Calculated properties

Mn2O4B in P2_1/c, #14 | r2SCAN+U | largest atomic moment 4.16 μB | magnetisation 0.00 T | lead of parallel spins over the best other order -13 meV per magnetic atom
MnTb2Se4 in Fd-3m, #227 | r2SCAN (remark: 4f moments left out) | largest atomic moment 4.37 μB | magnetisation 0.00 T | lead of parallel spins over the best other order -4 meV per magnetic atom
VAuCl6 in Cmcm, #63 | r2SCAN+U+rVV10 | largest atomic moment 1.69 μB | magnetisation 0.00 T | size of the spin polarisation at Fermi level 0.00 %
FeCuPrBaO5 in P4mm, #99 | r2SCAN+U (remark: 4f moments left out) | largest atomic moment 3.69 μB | magnetisation 0.00 T | lead of parallel spins over the best other order -118 meV per magnetic atom
Y4CeS7 in Cm, #8 | r2SCAN (remark: the magnetic order is undecided) | largest atomic moment 0.99 μB | magnetisation 0.00 T | size of the spin polarisation at Fermi level 0.00 %
Ga2Co3V3 in Pn-3m, #224 | r2SCAN | largest atomic moment 1.04 μB | magnetisation 0.32 T | size of the spin polarisation at Fermi level 23 % | lead of parallel spins over the best other order 4 meV per magnetic atom
sodium cuprate(III) in R-3m, #166 | r2SCAN+U | largest atomic moment 0.98 μB | magnetisation 0.00 T | lead of parallel spins over the best other order -2 meV per magnetic atom
MoTl3F6 in C2/m, #12 | r2SCAN (remark: the magnetic order is undecided) | largest atomic moment 1.70 μB | magnetisation 0.18 T | lead of parallel spins over the best other order 0.0 meV per magnetic atom
NiMo2O4 in Cc | r2SCAN+U | largest atomic moment 1.69 μB | magnetisation 0.00 T | lead of parallel spins over the best other order -205 meV per magnetic atom
InCo2Ge in Fm-3m, #225 | r2SCAN | largest atomic moment 0.96 μB | magnetisation 0.36 T | size of the spin polarisation at Fermi level 9 % | lead of parallel spins over the best other order 49 meV per magnetic atom
GaY3O in Cmcm, #63 | r2SCAN+rVV10 | largest atomic moment 0.11 μB | magnetisation 0.00 T | size of the spin polarisation at Fermi level 0.00 %
Co13Fe2 in P-1, #2 | r2SCAN | largest atomic moment 2.91 μB | magnetisation 2.08 T | size of the spin polarisation at Fermi level 61 % | lead of parallel spins over the best other order 81 meV per magnetic atom